Computed values

| Formula | Symmetry | System | Theory | Remark | Result |
|---|---|---|---|---|---|
| WMo2Br12 | P-31m | - | r²SCAN+U+rVV10 | - | V/N 29.3 A^3/atom |
| SnPdF6 | P-31c | at 600 kelvin | r2SCAN | - | κ_L 2.1 W/(m K); k_L (no isotope scattering) 2.1 W/(m K); lattice thermal conductivity at a grain size of 100 nm 1.8 W/(m K); lattice thermal diffusivity 0.72 mm²/s; C_V/V 2.87 MJ/(m³ K); anharmonic phonon line width in % of frequency (heat-capacity-weighted average) 7.0 |
| CoLa4O8 | Cmmm | - | r²SCAN+U | - | hole effective mass along the a axis 2.5 m₀; hole effective mass along [001] 4.6 m₀; b-axis hole effective mass 5.9 m₀ |
| Bi6TeO12 | R-3 | - | r²SCAN+rVV10 | - | phonon free energy at 50 K 51 meV/atom; phonon free energy at 100 K 48 meV/atom; phonon free energy at 200 K 33 meV/atom; phonon free energy at 298 K 10 meV/atom; phonon free energy at 600 K -100 meV/atom; phonon free energy at 1000 K -303 meV/atom |
| Tb6RhBr10 | P-1 | - | r²SCAN+rVV10 | - | Tb 5d orbital occupancy per atom 1.8; centroid of the occupied Tb 5d PDOS (E_VBM = 0) -3.37 eV; Rh 4d orbital occupancy per atom 8.1; centroid of the occupied Rh 4d PDOS (E_VBM = 0) -3.22 eV; Br 4p orbital occupancy per atom 5.4; centroid of the occupied Br 4p PDOS (E_VBM = 0) -5.27 eV |
| PtNi2Hf2 | P4/mbm | - | r2SCAN | metallic, and in good metals electrons carry most of the heat | bulk-to-shear modulus ratio 2.73; longitudinal sound velocity v_L 4.42 km s⁻¹; transverse wave speed c_T 2.19 km s⁻¹; mean sound speed 2.46 km s⁻¹; T_D 295 K; minimum lattice thermal conductivity κ_min 0.79 W/(m K) |
| Ca3(AsO4)2 | C2/c | (20-1) surface | r2SCAN | - | VBM depth below vacuum 7.25 eV |
| Bi2Sr5O2 | P4/mmm | - | optB86b-vdW | - | reciprocal of the direction-averaged inverse hole effective mass 0.173 m₀ |
| NiPd2Co2Fe5 | P4/mmm | - | WC | - | density of electronic states g(E) within roughly 0.4 eV on either side of the Fermi level 0.905 states/eV per atom; DOS spin polarization near E_F -61.22 %; highest spin moment of any atom 2.842 Bohr magnetons |
| Cu2MnSnTe2S2 | C2 | - | r2SCAN | - | EFG V_zz (Cu) -2.21 ×10²¹ V/m²; EFG asymmetry (Cu) 0.52; Cu quadrupolar coupling constant C_Q (absolute value) 11.7 MHz; highest zero-field quadrupole resonance frequency of the Cu nuclei 6.13 MHz; EFG V_zz (Mn) -2.98 ×10²¹ V/m²; EFG asymmetry (Mn) 0.69 |
| ScCuTlF6 | C2 | - | r²SCAN shifted to the HSE06 gap | - | energy at which direct absorption first reaches 1 per micrometre 4.33 eV; theoretical blueshift of the absorption onset from the bandgap 0.08 eV; energy at which direct absorption first reaches 10 per micrometre 7.09 eV; coefficient of direct absorption for 589 nm light 0.00 per μm; ideal solar conversion efficiency of a 0.5 micron thick PV cell without phonon-assisted absorption 0.0 % |
| AgHgTeCl | Pbam | - | r²SCAN+rVV10 | - | crystallographic density D_x 7.02 g cm⁻³; ΔE vs. competing phases 39 meV/atom; atomisation energy per atom 2.35 eV atom⁻¹ |
| Sn2TiO4 | P42/mbc | - | r2SCAN | - | in-plane (ab) electron effective mass 3.6 m₀; effective electron mass in the c direction 1.1 m₀ |
| MgScCrS4 | Imma | - | mTASK | - | theoretical largest energy gap near the Fermi level 1.576 eV; theoretical E_LUMO − E_HOMO 1.576 eV |
| Er10Mn13C18 | I-43m | - | r2SCAN | metallic, and in good metals electrons carry most of the heat | bulk-to-shear modulus ratio 1.47; longitudinal sound velocity v_L 5.84 km s⁻¹; transverse wave speed c_T 3.48 km s⁻¹; mean sound speed 3.86 km s⁻¹; T_D 495 K; minimum lattice thermal conductivity κ_min 1.3 W/(m K) |
| Pt3RhSr2Si4 | P-4m2 | neutral platinum vacancy (4-fold site), 30 atoms per supercell | BEEF-vdW | - | density of electronic states g(E) within roughly 0.4 eV on either side of the Fermi level 0.490 states/eV per atom |
| hafnium disilicide deposited on germanium(110) | - | - | r²SCAN with HSE06 band edges | - | φ_Bn 0.463 eV; φ_Bp 0.189 eV |
| alpha′-Ag3In | Pm-3m | +5.4% shear strain between [110] and [001] | HSE06 | - | softest optical mode frequency at q = 0 (negative if unstable) 86.18 1/cm |
| Mo2Ru5AlB2 | P4/mbm | - | r2SCAN | - | C_abs/V of a small sphere in water (400–700 nm) 8.7 μm²/μm³; C_abs/V of a small sphere in water (700–1350 nm) 2.6 μm²/μm³ |
| Cu8HfMg3 | P3m1 | - | r2SCAN | - | EFG V_zz (Hf) -5.47 ×10²¹ V/m²; EFG asymmetry (Hf) 0.00; Hf quadrupolar coupling constant C_Q (absolute value) 445 MHz; highest zero-field quadrupole resonance frequency of the Hf nuclei 95.4 MHz |
| cubic calcium pyrotantalate (110)/tetragonal zirconia(001), lattice match 3 | - | - | r²SCAN+rVV10 | - | work of separation W_sep 1.15 J/m^2; shortest interatomic distance across the interface 2.01 angstrom; dipole potential step across the interface -1.41 eV |
| Sc2PN | P4/mmm | - | AM05 | - | density of electronic states g(E) within roughly 0.4 eV on either side of the Fermi level 0.099 states/eV per atom |
| Ta2MgS4 | Imm2 | - | r2SCAN | - | shear modulus G 27.8 GPa; Young's modulus E 76.3 GPa; Poisson's coefficient ν 0.37; crystallographic density D_x 6.66 g cm⁻³; inverse volume compressibility 98.4 GPa; A_U 48 |
| PdNi3Ca2P4 | P-4m2 | - | r2SCAN | - | incompressibility 125 GPa |